Computed values

CdF6ScTl in P312, no. 149, in the CsScCdF6 lattice by GGA-PBEsol → lowest zone-centre optic mode frequency (negative when imaginary) 13.28 cm-1
ScSe in P63/mmc by GGA-PBEsol → intrinsic (phonon-limited) resistivity along the easy transport direction at 300 K 44.04 micro-ohm cm, resistivity anisotropy ρ_max/ρ_min 2.01, electron-phonon resistivity at 77 K in the Ziman approximation 7.15 micro-ohm cm, phonon-limited TCR at 300 K 0.371 % per K, τ_Drude(300 K) 14.9 fs, PBEsol plasma energy 2.49 eV
InAl3Sb4 in I-42m by GGA-PBEsol → calculated E_g 0.95 eV
La2C in Cmce by r2SCAN+rVV10 → real relative permittivity (n² − k²) at 633 nm 7.6, imaginary part of the dielectric function at 633 nm 16
Li4UO5 in I4/m, O vacancy, site 8h at 0.09 0.71 0 by r2SCAN with HSE06 band edges → spectral width of the emission at T = 300 K (h⁺ capture, initial q = +1) 0.65 eV
BInIr2 in Imm2, no. 44 by r²SCAN → N(E_F) with SOC 0.39 per eV per atom
AgCuB2S4 in I-4 by HSE → calculated E_g 2.91 eV
MnAlBO5 in P4/nmm by r2SCAN+U → E_form -2.30 eV per atom
Fd-3m Si(100) on P-43n Ag3PO4(100) by r2SCAN+rVV10 with HSE06 band edges → valence-band edge of Si above that of Ag3PO4 1.29 eV, conduction-band edge of Si above that of Ag3PO4 0.639 eV
KLiTe in P-6m2, on the lattice of KLiSe by HSE → calculated smallest valence-to-conduction band gap at the same k-point 3.330 eV
MnRhTi4 in P4/mmm, no. 123 by r²SCAN → real relative permittivity (n² − k²) at 633 nm 0.46, imaginary part of the dielectric function at 633 nm 29
Rh3S4V in P-43m, no. 215 by r²SCAN → optical reflectivity R at 450 nm 46 %, optical reflectivity R at 550 nm 36 %, optical reflectivity R at 633 nm 47 %, optical reflectivity R at 650 nm 52 %
CuPd12Zn3 in P4/mmm, no. 123 by r²SCAN → absorption cross section per particle volume (C_abs/V) for a small sphere immersed in water, 400 to 700 nm 18 μm²/μm³, absorption cross section per particle volume (C_abs/V) for a small sphere immersed in water, 700 to 1350 nm 4.1 μm²/μm³
F6H2Rh in C2/c, no. 15 by r2SCAN+rVV10 → spin splitting between the valence band edges 0.28 eV, conduction band edge splitting ΔE_c between spin channels 1.45 eV
AlBiCaO4 in Cmcm, no. 63 by r2SCAN shifted to the HSE06 gap → absorption threshold for vertical transitions at α = 1 μm⁻¹ 3.58 eV, calculated E_onset − E_g 0.69 eV, absorption threshold for vertical transitions at α = 10 μm⁻¹ 3.63 eV, optical absorption coefficient for vertical transitions at a wavelength of 589 nm 0.00 per μm, ideal solar cell efficiency for a 0.5 μm thick absorber with direct absorption only 0.8 %
MgO25Ti14 in C2/c, no. 15 by r2SCAN+U → 3d-projected electron count per Ti site in the occupied bands 2.0, centroid of the occupied Ti 3d PDOS (E_VBM = 0) -4.71 eV, 2p-projected electron count per O site in the occupied bands 5.0, centroid of the occupied O 2p PDOS (E_VBM = 0) -5.33 eV
dithallium trioxide in Ia-3, no. 206 by r²SCAN → E_form -0.78 eV per atom [measured: formation enthalpy -390.6 kJ/mol (298 K)]
Ti2CCl2/single-layer zirconium disulfide junction by r2SCAN+rVV10 → work of separation without relaxation 0.243 J/m², monolayer–substrate separation 3.318 angstrom, work function Φ of the contact 4.645 eV, E_vac(with sheet) − E_vac(without sheet) 0.668 eV
Ho5Ir4Si10 in P4/mbm by r²SCAN → mean Bader effective charge Q_B of Ho 1.62 e, mean Bader effective charge Q_B of Ir -2.09 e, mean Bader effective charge Q_B of Si 0.03 e
Ga2NV3 in P4132, no. 213 by r²SCAN (remark: without LO-TO splitting) → maximum zone-center phonon frequency (no LO-TO splitting) 609 cm-1
Cu2InMg8 in C2/m, no. 12 by r²SCAN → hyperbolic bandwidth 0.00 eV, ⟨ε_2^inter⟩ (800–2500 nm) 65
SrZr4(PO4)6 in R-3, interstitial Zr by DD-RSH-CAM (remark: further charges may be stable) → (+3/+4) defect level above the top of the valence band 3.85 eV, (+3/+4) defect level below the bottom of the conduction band 5.19 eV, (+2/+3) defect level above the top of the valence band 5.23 eV, (+2/+3) defect level below the bottom of the conduction band 3.81 eV, (+1/+2) defect level above the top of the valence band 7.06 eV, (+1/+2) defect level below the bottom of the conduction band 1.98 eV
P-4m2 AlInAs2(112) [zincblende (110)] on P63/mmc MoSe2(0001) by r2SCAN+rVV10 → work of separation W_sep 0.262 J/m², shortest interfacial contact distance 3.45 angstrom, interfacial dipole energy -0.0224 eV
CuLi5Sb2 in P-4m2, no. 115, temperature: 300 by Boltzmann equation in PET-MAD, on a structure that the potential relaxed and DFT didn't → Tr(κ_L)/3 at 300 K (BTE, ML interatomic potential) 1.25 W m⁻¹ K⁻¹, largest eigenvalue of the κ_l tensor at 300 K (MLIP + BTE) 1.29 W m⁻¹ K⁻¹, lowest directional lattice thermal conductivity at 300 K from the Boltzmann transport equation with a machine-learning interatomic potential 1.16 W m⁻¹ K⁻¹, κ_L anisotropy (max/min) at 300 K from the phonon BTE with an ML potential 1.11, directionally averaged lattice thermal conductivity κ_L of the isotopically pure crystal at 300 K from the phonon BTE with an ML potential 1.27 W m⁻¹ K⁻¹, average fractional linewidth Γ/ω at T = 300 K from the phonon BTE with an ML potential 6.25 %